Computed values

When Na4P3 (Cmcm, orthorhombic) is calculated with r2SCAN meta-GGA, the mean Bader basin volume (Na) is 10.2 Å³ and the mean Bader basin volume (P) is 37.1 Å³.
When YbB4O7 (Pmn21) is calculated with r2SCAN meta-GGA, the mean Bader basin volume (Yb) is 14.7 Å³, the mean Bader basin volume (B) is 1.1 Å³ and the mean Bader basin volume (O) is 11.2 Å³.
When RhZn2 (Fddd) is calculated with r2SCAN meta-GGA, the mean Bader basin volume (Rh) is 17.3 Å³ and the mean Bader basin volume (Zn) is 11.7 Å³.
When Mn4O7F (P21, monoclinic) is calculated with r2SCAN+U, the mean Bader basin volume (Mn) is 6.9 Å³, the mean Bader basin volume (O) is 11.0 Å³ and the mean Bader basin volume (F) is 10.4 Å³.
When Eu3Ir4Ge4 (I-43m) is calculated with r2SCAN meta-GGA, the mean Bader basin volume (Eu) is 20.0 Å³, the mean Bader basin volume (Ir) is 22.7 Å³ and the mean Bader basin volume (Ge) is 18.3 Å³.
When KCN5O3 (P2/c, monoclinic) is calculated with r2SCAN meta-GGA, the mean Bader basin volume (K) is 20.7 Å³, the mean Bader basin volume (C) is 5.3 Å³, the mean Bader basin volume (N) is 11.4 Å³ and the mean Bader basin volume (O) is 16.0 Å³.
When C4H6N8O4 (Fdd2, orthorhombic) is calculated with r2SCAN+rVV10, the mean Bader basin volume (C) is 5.4 Å³, the mean Bader basin volume (H) is 3.1 Å³, the mean Bader basin volume (O) is 15.5 Å³ and the mean Bader basin volume (N) is 11.8 Å³.
When C12H8Eu2N4O14 (C2/c, monoclinic) is calculated with r2SCAN+rVV10, the mean Bader basin volume (Eu) is 14.7 Å³, the mean Bader basin volume (C) is 7.1 Å³, the mean Bader basin volume (O) is 16.1 Å³, the mean Bader basin volume (N) is 14.5 Å³ and the mean Bader basin volume (H) is 3.0 Å³.
We ran r2SCAN meta-GGA on V2NiPd6 (Fmmm) and found that its mean Bader basin volume (V) is 9.7 Å³, its mean Bader basin volume (Ni) is 11.4 Å³ and its mean Bader basin volume (Pd) is 16.0 Å³.
We ran r2SCAN meta-GGA on Ba2RuOsO6 (R-3m) and found that its mean Bader basin volume (Ba) is 21.8 Å³, its mean Bader basin volume (Ru) is 11.3 Å³, its mean Bader basin volume (Os) is 10.4 Å³ and its mean Bader basin volume (O) is 11.9 Å³.
We ran r2SCAN+rVV10 on C7H7NO3 (P-1, triclinic) and found that its mean Bader basin volume (C) is 9.5 Å³, its mean Bader basin volume (H) is 5.3 Å³, its mean Bader basin volume (O) is 15.6 Å³ and its mean Bader basin volume (N) is 6.8 Å³.
When ScNbP (Pnma) is calculated with r2SCAN meta-GGA, the mean Bader basin volume (Sc) is 11.2 Å³, the mean Bader basin volume (Nb) is 18.1 Å³ and the mean Bader basin volume (P) is 21.9 Å³.
When Ba6As3S (P21/c, monoclinic) is calculated with r2SCAN+rVV10, the mean Bader basin volume (Ba) is 34.2 Å³, the mean Bader basin volume (As) is 49.9 Å³ and the mean Bader basin volume (S) is 36.4 Å³.
When Zr5SiSb2 (I4/mcm, tetragonal) is calculated with r2SCAN meta-GGA, the mean Bader basin volume (Zr) is 17.2 Å³, the mean Bader basin volume (Si) is 21.6 Å³ and the mean Bader basin volume (Sb) is 30.1 Å³.
We ran r2SCAN meta-GGA on CaTiIrO6 (P-31c, trigonal) and found that its mean Bader basin volume (Ca) is 12.2 Å³, its mean Bader basin volume (Ti) is 6.8 Å³, its mean Bader basin volume (Ir) is 10.6 Å³ and its mean Bader basin volume (O) is 14.0 Å³.
We ran r2SCAN+rVV10 on C17H17ClO4 (P-1) and found that its mean Bader basin volume (C) is 9.3 Å³, its mean Bader basin volume (H) is 6.2 Å³, its mean Bader basin volume (O) is 15.0 Å³ and its mean Bader basin volume (Cl) is 29.7 Å³.
We ran r2SCAN meta-GGA on Sc3Au2Ga (P4/mmm, tetragonal) and found that its mean Bader basin volume (Sc) is 11.4 Å³, its mean Bader basin volume (Au) is 27.9 Å³ and its mean Bader basin volume (Ga) is 25.0 Å³.
When ZnGeSe2 (P3m1) is calculated with r2SCAN+rVV10, the mean Bader basin volume (Zn) is 14.5 Å³, the mean Bader basin volume (Ge) is 19.0 Å³ and the mean Bader basin volume (Se) is 29.5 Å³.
When Hf4InN (P2/m, monoclinic) is calculated with r2SCAN meta-GGA, the mean Bader basin volume (Hf) is 18.8 Å³, the mean Bader basin volume (In) is 25.6 Å³ and the mean Bader basin volume (N) is 11.8 Å³.
When SrCu6Ga4 (P-6m2, hexagonal) is calculated with r2SCAN meta-GGA, the mean Bader basin volume (Sr) is 17.6 Å³, the mean Bader basin volume (Cu) is 14.6 Å³ and the mean Bader basin volume (Ga) is 16.1 Å³.
When C13H9N3O6S2 (P-1) is calculated with r2SCAN+rVV10, the mean Bader basin volume (C) is 9.8 Å³, the mean Bader basin volume (H) is 5.7 Å³, the mean Bader basin volume (O) is 16.0 Å³, the mean Bader basin volume (N) is 7.0 Å³ and the mean Bader basin volume (S) is 24.4 Å³.
We ran r2SCAN meta-GGA on Na2Li2OsO6 (P-31m, trigonal) and found that its mean Bader basin volume (Na) is 8.1 Å³, its mean Bader basin volume (Li) is 2.7 Å³, its mean Bader basin volume (Os) is 8.8 Å³ and its mean Bader basin volume (O) is 14.3 Å³.
We ran r2SCAN meta-GGA on Nb3MoMn2 (P4/mmm) and found that its mean Bader basin volume (Nb) is 15.7 Å³, its mean Bader basin volume (Mo) is 17.9 Å³ and its mean Bader basin volume (Mn) is 15.0 Å³.
We ran r2SCAN meta-GGA on Sc3PdGa2AlGe2 (Amm2, orthorhombic) and found that its mean Bader basin volume (Sc) is 11.7 Å³, its mean Bader basin volume (Pd) is 24.5 Å³, its mean Bader basin volume (Ga) is 17.7 Å³, its mean Bader basin volume (Al) is 9.2 Å³ and its mean Bader basin volume (Ge) is 26.2 Å³.